First-principles data

Crystal  Symmetry  System  Theory  Remark  Result  lab value
zirconium titanate  I$\bar{4}$m2, No. 119  -  PBEsol  -  lowest optical-branch frequency at the BZ center (negative for an imaginary mode) -143.8 cm-1; average high-frequency dielectric constant 5.579; orientationally averaged refractive index in the long-wavelength limit 2.362; birefringence n$_{∥}$ − n$_{⊥}$ relative to the optic axis -0.150  ZrTiO4 (Pbcn): refractive index = 2.2 (film, at 500 nm)
dizirconium silicide  I4/mcm, No. 140  ε$_{biax}$ = +1.6% in the (001) plane, all other strains zero  r2SCAN  -  lowest optical-branch frequency at the BZ center (negative for an imaginary mode) 144.4 cm-1  -
zirconium monogermanide  Cmcm, No. 63  under biaxial strain of -3% in the (001) plane  HSE12  -  lowest optical-branch frequency at the BZ center (negative for an imaginary mode) 107.2 cm-1  -
InScB2N4  I-42m  on the lattice of InGaB2N4  r2SCAN  -  lowest optical-branch frequency at the BZ center (negative for an imaginary mode) 230.7 cm-1; average high-frequency dielectric constant 6.713; orientationally averaged refractive index in the long-wavelength limit 2.591; birefringence n$_{∥}$ − n$_{⊥}$ relative to the optic axis 0.254  -
AgIn$_{2}$NiPd  P3m1, No. 156  -  PBEsol  -  lowest optical-branch frequency at the BZ center (negative for an imaginary mode) 85.47 cm-1; phonon-limited basal-plane resistivity at 300 K 8.911 uOhm cm; phonon-limited resistivity along the c axis at 300 K 15.87 uOhm cm; electron-phonon coupling constant λ 0.371; conduction-electron mean free path at 300 K 9.833 nm  -
Ba$_{2}$BiO$_{6}$Os  R$\bar{3}$, No. 148  +0.75% axial strain in the [1$\bar{1}$00] direction  MACE-MPA-0 (machine-learned potential)  not the ground state  lowest optical-branch frequency at the BZ center (negative for an imaginary mode) 45.38 cm-1  -
Cu$_{4}$Sb  I4/m, No. 87  -  HSE06  -  lowest optical-branch frequency at the BZ center (negative for an imaginary mode) 97.19 cm-1  -
B$_{4}$HfNi$_{4}$Zr  Cmmm, No. 65  +2.4% shear deformation between [001] and [010]  PET-MAD-S 1.6 (machine-learned potential)  -  lowest optical-branch frequency at the BZ center (negative for an imaginary mode) 135.8 cm-1  -
YScGe2O7  C2  -1.6% biaxial strain in the (001) plane  HSE06  -  lowest optical-branch frequency at the BZ center (negative for an imaginary mode) 85.72 cm-1  -
Mo$_{5}$Pt$_{3}$  Cmmm, No. 65  -  PET-MAD-S 1.6 (machine-learned potential)  -  lowest optical-branch frequency at the BZ center (negative for an imaginary mode) 72.21 cm-1  -
Au$_{2}$GaY$_{3}$  P4/mmm, No. 123  -0.75% axial strain in the [100] direction  HSE06  -  lowest optical-branch frequency at the BZ center (negative for an imaginary mode) 48.50 cm-1  -
Cu2InGaS4  I-4  +3.6% shear strain between [001] and [110]  PBEsol  -  lowest optical-branch frequency at the BZ center (negative for an imaginary mode) 75.80 cm-1  -
L10 CoPt  -  +2% axial strain in the [001] direction  PBEsol  -  lowest optical-branch frequency at the BZ center (negative for an imaginary mode) 154.8 cm-1  -
HfTiN2S  I4mm  -1% biaxial strain in the (001) plane  LDA  -  lowest optical-branch frequency at the BZ center (negative for an imaginary mode) 54.17 cm-1  -
Fe$_{3}$Rh$_{2}$  P4/mmm, No. 123  -  MACE-MPA-0 (machine-learned potential)  -  lowest optical-branch frequency at the BZ center (negative for an imaginary mode) 71.69 cm-1  -
InGaB2P3Sb  Cm  on the lattice of InGaB2As3Sb  MACE-MPA-0 (machine-learned potential)  -  lowest optical-branch frequency at the BZ center (negative for an imaginary mode) 56.36 cm-1  -
F$_{6}$K$_{3}$Zn  P$\bar{1}$, No. 2  under biaxial strain of +1.5% in the (001) plane  r2SCAN  -  lowest optical-branch frequency at the BZ center (negative for an imaginary mode) 59.02 cm-1  -
Br$_{2}$Cl$_{4}$Cs$_{2}$Ge  I4/mmm, No. 139  -  r2SCAN  -  lowest optical-branch frequency at the BZ center (negative for an imaginary mode) 43.61 cm-1  -
Ba$_{4}$Pt  P2/m, No. 10  -  HSE06  -  lowest optical-branch frequency at the BZ center (negative for an imaginary mode) 20.47 cm-1  -
CdMg$_{2}$Te$_{4}$Zn  Cm, No. 8  -  PBEsol  -  lowest optical-branch frequency at the BZ center (negative for an imaginary mode) 32.79 cm-1; average high-frequency dielectric constant 7.009; orientationally averaged refractive index in the long-wavelength limit 2.647  -
BIn$_{3}$N$_{3}$P  P3m1, No. 156  under biaxial strain of -2% in the (11$\bar{2}$0) plane  PBEsol  -  lowest optical-branch frequency at the BZ center (negative for an imaginary mode) 52.97 cm-1  -
Rb2AuCuTe2  C2/m  -  PBEsol  -  lowest optical-branch frequency at the BZ center (negative for an imaginary mode) 14.67 cm-1; average high-frequency dielectric constant 5.705; orientationally averaged refractive index in the long-wavelength limit 2.389  -
Bi$_{2}$GeTe$_{4}$  R$\bar{3}$m, No. 166  -1% axial strain in the [0001] direction  GFN1-xTB (tight binding)  -  lowest optical-branch frequency at the BZ center (negative for an imaginary mode) -151.1 cm-1  -
AuMoTi$_{2}$  Fm$\bar{3}$m, No. 225  -  MACE-MPA-0 (machine-learned potential)  -  lowest optical-branch frequency at the BZ center (negative for an imaginary mode) 158.3 cm-1  -